First-principles data

Within r2SCAN meta-GGA, PdPt14As (Amm2) is found to have a states at Fermi level with spin-orbit coupling of 1.04 per eV per atom.

An O-for-As substitution (O_As) in lanthanum diarsenide (LaAs2) (P21/c) (site 4e at 0.46 0.15 0.67) was studied in r2SCAN+rVV10 with HSE06 band edges, where its transition level above valence band (0/-1) equals 0.01 eV and its transition level below conduction band (0/-1) equals 0.39 eV.

Ag2InGaO4 (P2/c) (2 + 2 superlattice) was studied in HSE06 hybrid DFT, where its energy of formation equals -1.20 eV per atom.

melt-quenched amorphous SnInSiWOx (Sn:In:Si:W = 56:24:12:8) was studied in r2SCAN+rVV10 (remark: a learned potential made the glass), where its Cahill-Pohl minimum thermal conductivity at 300 K equals 0.88 W/(m K), its Cahill-Pohl minimum thermal conductivity at high temperature equals 0.97 W/(m K), its longitudinal speed of sound equals 4.75 km/s and its transverse speed of sound equals 2.46 km/s.